Calculated properties

Crystal	Space group	Functional	Remark	Result
Cs4MoO5	#82	r2SCAN+rVV10	-	cell volume (Z = 2) 543.4 Å³
La2AsN	#227	r²SCAN	-	unit cell volume (64 atoms) 1511 Å³
TiCoSi	#129	r²SCAN	-	volume of the unit cell (Z = 2) 78.77 Å³
Hf4B2O	#164	r²SCAN	-	cell volume V 98.28 Å³; number of atoms in the cell 7
rock-salt CaO	Fm-3m	LDA	-	unit cell volume (Z = 4) 104.3 Å³
La2Co3ZnGe4	P-4m2	r²SCAN	-	unit cell volume (10 atoms) 177.0 Å³
Mo3Al5	#47	PBEsol	-	unit cell volume (Z = 1) 119.0 Å³
Ni7AuIn4	P-6m2	vdW-DF3-opt1	-	volume of the conventional unit cell 172.0 Å³; number of formula units Z 1
MgAsTe2Br	#12	AM05	-	cell volume V (Z = 4) 608.7 Å³
Ge4S9	#29	r2SCAN+rVV10	-	unit cell volume (52 atoms) 1339 Å³
MgNiSi	#62	LDA	-	unit cell volume (Z = 4) 162.6 Å³
RbNa2Au3BiSb	#160	PBEsol	-	unit cell volume (hexagonal axes) 643.8 Å³; number of formula units Z 3
Ag4TeO4S	#198	PET-OMat-S (machine-learned potential)	-	unit cell volume (40 atoms) 700.3 Å³; volume per atom 17.51 Å³
aluminum monotelluride	#225	AM05	-	unit cell volume (8 atoms) 196.8 Å³
RbKPbSnBr2Cl4	#2	r2SCAN+rVV10	-	cell volume V 654.0 Å³; number of atoms in the cell 20
BaIr2As2	I4/mmm	SCAN+rVV10	-	unit cell volume (10 atoms) 208.2 Å³
La2ZnTi2O8	#115	r²SCAN	-	unit cell volume 172.8 Å³; number of atoms in the cell 13; volume per atom 13.29 Å³
CoNi4Cu5	#187	PBE	doubtful	volume of the conventional unit cell 113.6 Å³; number of atoms in the cell 10
YGaAl2N4	Pmm2	GAM	-	volume of the conventional unit cell 101.8 Å³; number of formula units Z 1
Ni2Cu3	#164	HSE06	-	unit cell volume (5 atoms) 63.77 Å³
TaIr8	#139	SG4	-	cell volume 258.4 Å³; number of atoms in the cell 18
Nb12Se3S	#202	PBEsol	-	unit-cell volume 1039 Å³; number of formula units Z 4; volume per atom 16.24 Å³
HgZn2Se3	Cc	Stillinger-Weber (force field)	-	conventional cell volume (Z = 4) 586.3 Å³
KCuZnTe2	#119	r²SCAN	-	unit cell volume (10 atoms) 273.1 Å³
Nb4Au	#12	PBEsol	-	cell volume 173.1 Å³; number of formula units Z 2
layered lithium niobite	-	r²SCAN	-	volume of the unit cell (8 atoms) 76.16 Å³
ordered Al0.25Ga0.75P	#215	PBE	-	volume of the unit cell (8 atoms) 169.6 Å³
Mg3Zn9Al2	Immm	MACE-MPA-0 (machine-learned potential)	-	conventional cell volume 475.7 Å³; number of formula units Z 2
WFeGa2Ge2	#115	MACE-MPA-0 (machine-learned potential)	-	cell volume 93.65 Å³; number of formula units Z 1; volume per atom 15.61 Å³
V3SbH4	P4/mmm	r²SCAN	-	unit cell volume (Z = 1) 79.28 Å³; volume per atom 9.910 Å³
Pd2Cu3	#139	r²SCAN	-	unit cell volume (Z = 2) 128.8 Å³
W2RuPt	#123	r²SCAN	-	unit cell volume 59.99 Å³; number of atoms in the cell 4